Computed values

Compound & Space group & Functional & Result \\
\hline
Hf4Zr2CoBi2 & Amm2 & MACE-MPA-0 (machine-learned potential) & volume of the conventional unit cell 390.2 Å³; number of atoms in the cell 18 \\
AgMgCl3 & R-3 & r2SCAN+rVV10 & volume of the conventional unit cell (hexagonal axes, 30 atoms) 655.8 Å³ \\
Mg$_{2}$Rh$_{3}$In & Cmmm & r2SCAN+D3(BJ) & volume of the conventional unit cell 180.7 Å³; number of formula units Z 2 \\
Ce$_{4}$CmO$_{10}$ & I4/mmm & r²SCAN & volume of the conventional unit cell 399.9 Å³; number of atoms in the cell 30 \\
Ni2Si & P-62m & PET-OMat-S (machine-learned potential) & volume of the conventional unit cell (Z = 3) 98.99 Å³ \\
antifluorite Na$_{2}$O & - & PBEsol+D3(BJ) & volume of the conventional unit cell (12 atoms) 160.7 Å³ \\
GeSb$_{2}$Se$_{2}$Te$_{2}$ & R3m & PW91 & volume of the conventional unit cell (hexagonal axes, Z = 3) 606.6 Å³ \\
Nb$_{3}$Mo & Pm$\bar{3}$n & r²SCAN & volume of the conventional unit cell 141.5 Å³; number of formula units Z 2 \\
Pb$_{2}$GaNbO$_{6}$ & P4/mmm & GGA-PBEsol & volume of the conventional unit cell 125.1 Å³; number of atoms in the cell 10 \\
Sc$_{2}$MnFeC$_{2}$ & P$\bar{4}$2m & r²SCAN & volume of the conventional unit cell 165.6 Å³; number of formula units Z 2 \\
NaPS$_{2}$ & C2/c & HSE06+D3 & volume of the conventional unit cell (Z = 8) 706.2 Å³ \\
V$_{2}$MnRh & P4/mmm & r²SCAN & volume of the conventional unit cell 54.04 Å³; number of atoms in the cell 4 \\
Ag & Fm-3m & EAM (force field) & volume of the conventional unit cell (4 atoms) 68.40 Å³ \\
GeSe & Cmcm & r2SCAN+D4 & volume of the conventional unit cell (8 atoms) 212.4 Å³; volume per atom 26.55 Å³ \\
TlGaTe$_{2}$ & I4/mcm & r²SCAN & volume of the conventional unit cell 508.2 Å³; number of formula units Z 4; volume per atom 31.76 Å³ \\
Hf3In2Ga3 & P-6m2 & DFT-LDA & volume of the conventional unit cell (Z = 1) 153.4 Å³; volume per atom 19.17 Å³ \\